DFT results

DFT (r2SCAN) gives Ge3Si (space group #8) a cell volume V of 528.4 Å³ and a number of formula units Z of 6. DFT (r2SCAN) gives Ti2C (space group Fd-3m) a cell volume V of 640.7 Å³ and a number of formula units Z of 16. r2SCAN+rVV10 predicts that Rb7InGe8Te12 (space group #146) has a cell volume V (hexagonal axes, Z = 3) of 3015 Å³. DFT (r2SCAN) gives half-Heusler HfCoBi (space group F-43m) a volume of the conventional unit cell (Z = 4) of 232.7 Å³. DFT (r2SCAN) gives Sr4Au4InAg3 (space group #1) a unit-cell volume (12 atoms) of 305.4 Å³. hybrid DFT (HSE06) predicts that CaYPS (space group #160) has a volume of the conventional unit cell (hexagonal axes) of 279.2 Å³, a number of atoms in the cell of 12 and a volume per atom of 23.26 Å³. GAM gives SrCa2Te3 (space group #164) a unit cell volume of 217.0 Å³, a number of formula units Z of 1 and a volume per atom of 36.16 Å³. PET-OMAD-S+D3(BJ) (machine-learned potential) predicts that YAlWO6 (space group #149) has a unit-cell volume of 103.6 Å³ and a number of formula units Z of 1. DFT (PBE) gives RbFeCl3 (space group #38) a unit-cell volume (20 atoms) of 531.8 Å³. r2SCAN+rVV10 predicts that KLuO2 (space group #194) has a unit cell volume of 120.7 Å³ and a number of atoms in the cell of 8. LAK gives CuAl2O4 spinel a volume of the conventional unit cell of 537.0 Å³ and a number of formula units Z of 8. DFT (r2SCAN) predicts that Si2GeSn (space group P2/m) has a conventional cell volume of 193.4 Å³, a number of formula units Z of 2 and a volume per atom of 24.17 Å³. DFT (r2SCAN) predicts that Ti3Zn2NiInAl2 (space group #38) has a conventional cell volume of 277.4 Å³, a number of formula units Z of 2 and a volume per atom of 15.41 Å³. DFT (PBE) gives Ca2SbBr (space group #187) a conventional cell volume of 154.8 Å³ and a number of formula units Z of 1. r2SCAN+rVV10 gives C14H13AgBF4N5 (space group #2) a unit cell volume (76 atoms) of 765.3 Å³. DFT (PBEsol) predicts that ordered RbGaSe0.5Te1.5 (space group #5) has a cell volume of 560.0 Å³ and a number of atoms in the cell of 16.